Compound & Symmetry & Case & Method & Remark & Result \\
\hline
Sb2SeS2 & No. 166 & p-type transport & r2SCAN + SOC & The undoped crystal's own electrons and holes change the coefficient by 10 μV/K or more up to 10¹⁸ per cm³ at 600 K and up to 10¹⁹ at 900 K, and the second set's often at heavier doping and lower temperature too. Those values, of which some even have their sign reversed, hang on the gap, and on giving electrons and holes the same relaxation time. r2SCAN usually makes a gap too narrow. HSE06 gives these bands a gap of 0.76 eV & largest ratio of power factor to scattering time at 300 K 31 ×10¹⁰ W/(m K² s); largest ratio of power factor to scattering time at 600 K 72 ×10¹⁰ W/(m K² s); largest ratio of power factor to scattering time at 900 K 100 ×10¹⁰ W/(m K² s) \\
CaC2-type BaO2 & - & conduction electrons & HSE06 + SOC & - & largest ratio of power factor to scattering time at 300 K 4.0 ×10¹⁰ W/(m K² s); largest ratio of power factor to scattering time at 600 K 11 ×10¹⁰ W/(m K² s); largest ratio of power factor to scattering time at 900 K 20 ×10¹⁰ W/(m K² s) \\
SnS & No. 36 & conduction electrons & r2SCAN + SOC & - & maximum S²σ/τ at 300 K for abs(S) ≥ 100 μV/K 4.1 ×10¹⁰ W/(m K² s); maximum S²σ/τ at 600 K for abs(S) ≥ 100 μV/K 46 ×10¹⁰ W/(m K² s) \\
Li6UO6 & No. 166 & p-type transport & HSE06 + SOC & - & maximum S²σ/τ at 300 K for abs(S) ≥ 100 μV/K 7.4 ×10¹⁰ W/(m K² s) \\